Computed values

r2SCAN+D3(BJ) predicts that α-tetrafluoromethane (remark: doubtful: two programs disagree under rVV10) has a volume of the unit cell (20 atoms) of 252.8 Å³.
r2SCAN predicts that orthorhombic CoTe₃ (Pnnm) has a volume of the unit cell (16 atoms) of 393.0 Å³.
r2SCAN predicts that monoclinic LaMgP₂ (P2₁/c) has a volume of the unit cell (Z = 4) of 383.5 Å³.
PET-OMat-S (machine-learned potential) gives rhombohedral AgIn (R3̄m) a volume of the unit cell (hexagonal axes) of 128.6 Å³, a number of formula units Z of 3 and a volume per atom of 21.44 Å³.
r2SCAN gives orthorhombic MgCdPN₃ (Pna2₁) a volume of the unit cell (Z = 4) of 282.7 Å³.
r2SCAN+rVV10 gives rhombohedral Ca₆N₂Te₃ (R3̄c) a volume of the unit cell (hexagonal axes) of 1621 Å³ and a number of formula units Z of 6.
HSE06 gives orthorhombic NbPtZn (Cmcm) (remark: doubtful: it relaxed to a cell whose proportions differ from the given one's by over 8%) a volume of the unit cell (Z = 4) of 193.0 Å³ and a volume per atom of 16.08 Å³.
r2SCAN+rVV10 gives monoclinic Sn₃O₅Te (P2/m) a volume of the unit cell (72 atoms) of 1128 Å³.
LDA gives rock-salt niobium(IV) carbide a volume of the unit cell (8 atoms) of 86.12 Å³.
HSE06+D3 gives rhombohedral CaMgSbI (R3̄m) a volume of the unit cell (hexagonal axes, Z = 6) of 805.7 Å³.
HSE06 predicts that rhombohedral Pb₃Sc₄O₉ (R3̄) has a volume of the unit cell (hexagonal axes, 48 atoms) of 663.5 Å³.
SevenNet-l3i5 (machine-learned potential) predicts that tetragonal Ti₄NbMo₃N₄ (I4mm) has a volume of the unit cell (24 atoms) of 285.9 Å³ and a volume per atom of 11.91 Å³.
r2SCAN-L gives cubic AgPdAl₂ (Fm3̄m) a volume of the unit cell of 242.4 Å³ and a number of atoms in the cell of 16.
r2SCAN predicts that orthorhombic Ga₅Ge₃ (Cmcm) has a volume of the unit cell of 642.9 Å³ and a number of formula units Z of 4.
PBE gives NbAs (I41md) a volume of the unit cell of 141.5 Å³ and a number of atoms in the cell of 8.
HSE06 gives trigonal Zn₄S₂SeTe (P3m1) a volume of the unit cell (8 atoms) of 183.3 Å³.